DFT results

- C16H16N2O10Zn [P1]: r²SCAN+rVV10 shifted to the HSE06 gap n(589 nm) at 43° from c 1.56, refractive index n at 47° from [100] (λ = 589 nm) 1.82, refractive index for 589 nm light polarised at an angle of 5° to the b-axis 1.87
- ordered Cd0.5Zn0.5Te0.5Se0.5 [R3m, #160]: r²SCAN+rVV10 shifted to the HSE06 gap refractive index at 589 nm (E ⊥ c) 2.76, real part of the refractive index for E ∥ c at 589 nm 2.95
- CsF6Mn2 [Imma, #74]: r²SCAN+U shifted to the HSE06 gap a-axis refractive index at 589 nm 1.76, refractive index along the b axis at 589 nm 1.30, real part of the refractive index for E ∥ c at 589 nm 1.73
- Cl3FeRb [C2/c, #15]: r²SCAN+U shifted to the HSE06 gap RI (λ = 589 nm, close to the ac-plane normal) 1.74, refractive index n at 18° from [100] (λ = 589 nm) 1.75, n(589 nm) at 15° from c 1.79
- HoZn3P3 [P63/mmc]: r²SCAN shifted to the HSE06 gap refractive index at 589 nm (E ⊥ c) 4.03, real part of the refractive index for E ∥ c at 589 nm 4.05
- CsSe2Sm [R-3m, #166]: r²SCAN+rVV10 shifted to the HSE06 gap refractive index at 589 nm (E ⊥ c) 2.48, real part of the refractive index for E ∥ c at 589 nm 2.36
- BaF10Se2 [C2/c, #15]: r²SCAN+rVV10 shifted to the HSE06 gap refractive index n at 4° from [100] (λ = 589 nm) 1.59, refractive index along the b axis at 589 nm 1.66, refractive index at 589 nm approximately along c* 1.70
- IIrO6Sr [P312, #149]: r²SCAN shifted to the HSE06 gap refractive index at 589 nm (E ⊥ c) 2.94, real part of the refractive index for E ∥ c at 589 nm 1.98
- CaO10V4 [Pmm2, #25]: r²SCAN+U shifted to the HSE06 gap a-axis refractive index at 589 nm 2.23, refractive index along the b axis at 589 nm 2.33, real part of the refractive index for E ∥ c at 589 nm 2.20
- Ba2OsO5(OH) [Cm]: r²SCAN shifted to the HSE06 gap refractive index n at 28° from [100] (λ = 589 nm) 2.16, refractive index along the b axis at 589 nm 2.27, n(589 nm) at 15° from c 2.37
- CmSeI [Pmmn, #59]: r²SCAN+rVV10 shifted to the HSE06 gap a-axis refractive index at 589 nm 2.54, refractive index along the b axis at 589 nm 2.57, real part of the refractive index for E ∥ c at 589 nm 2.38
- AuBrCl2Rb4 [I4/mmm, #139]: r²SCAN+rVV10 shifted to the HSE06 gap refractive index at 589 nm (E ⊥ c) 1.78, real part of the refractive index for E ∥ c at 589 nm 1.77